Computed values

r2SCAN predicts that Ba₃Ag₈Zn₃ (Immm) has a hyperbolic spectral bandwidth Δ(ħω) of 0.00 eV and an interband ε2 averaged over 800–2500 nm of 42. r2SCAN predicts that YNi₂RuGa₄ (R-3m) has a hyperbolic spectral bandwidth Δ(ħω) of 0.00 eV and an interband ε2 averaged over 800–2500 nm of 27. r2SCAN predicts that Zr2SeS2 (C2/c) has a hyperbolic spectral bandwidth Δ(ħω) of 0.32 eV and an interband ε2 averaged over 800–2500 nm of 13. r2SCAN gives Ba₆ON₂F₃ (C2/m) a hyperbolic spectral bandwidth Δ(ħω) of 0.00 eV and an interband ε2 averaged over 800–2500 nm of 0.09. r2SCAN+rVV10 predicts that Mn₂AsTe₂ (R-3m) has a hyperbolic spectral bandwidth Δ(ħω) of 0.00 eV and an interband ε2 averaged over 800–2500 nm of 31. r2SCAN gives Ba₂Cu₆As₅ (I4/mmm) a hyperbolic spectral bandwidth Δ(ħω) of 0.00 eV and an interband ε2 averaged over 800–2500 nm of 20. r2SCAN predicts that Sc2Mg2Fe (I4/mmm) has a hyperbolic spectral bandwidth Δ(ħω) of 0.00 eV and an interband ε2 averaged over 800–2500 nm of 36. r2SCAN gives La4ScAg (P4/mmm) a hyperbolic spectral bandwidth Δ(ħω) of 0.00 eV and an interband ε2 averaged over 800–2500 nm of 41. r2SCAN predicts that Li₂HfPd₂ (I4/mmm) has a hyperbolic spectral bandwidth Δ(ħω) of 0.00 eV and an interband ε2 averaged over 800–2500 nm of 25. r2SCAN+rVV10 predicts that Sr₂Rh₃CuBi₄ (P-4m2) has a hyperbolic spectral bandwidth Δ(ħω) of 0.00 eV and an interband ε2 averaged over 800–2500 nm of 29. r2SCAN gives MgZnAl₂ (I-4m2) a hyperbolic spectral bandwidth Δ(ħω) of 0.00 eV and an interband ε2 averaged over 800–2500 nm of 54. r2SCAN predicts that La₈Zn (I4/mmm) has a hyperbolic spectral bandwidth Δ(ħω) of 0.00 eV and an interband ε2 averaged over 800–2500 nm of 67. r2SCAN gives Mg₈RuPd₂ (Immm) a hyperbolic spectral bandwidth Δ(ħω) of 0.00 eV and an interband ε2 averaged over 800–2500 nm of 30. r2SCAN gives CrNiRh₂ (Pmmm) a hyperbolic spectral bandwidth Δ(ħω) of 0.00 eV and an interband ε2 averaged over 800–2500 nm of 74. r2SCAN predicts that TaPd3Zn2 (P4/mmm) has a hyperbolic spectral bandwidth Δ(ħω) of 0.00 eV and an interband ε2 averaged over 800–2500 nm of 38. r2SCAN gives LaPdCuSi₂ (I-4m2) a hyperbolic spectral bandwidth Δ(ħω) of 0.00 eV and an interband ε2 averaged over 800–2500 nm of 19.